[DFT (r2SCAN)] lithium borofluoride (space group P3₁21): largest linear electro-optic coefficient = 0.09 pm/V, max. electro-optic FOM (n³r) = 0.20 pm/V, highest n³r normalized by the relative permittivity in the field direction = 0.05 pm/V
[DFT (r2SCAN)] BeZnS₂ (space group R3m): largest linear electro-optic coefficient = 1.08 pm/V, max. electro-optic FOM (n³r) = 13.0 pm/V, highest n³r normalized by the relative permittivity in the field direction = 1.68 pm/V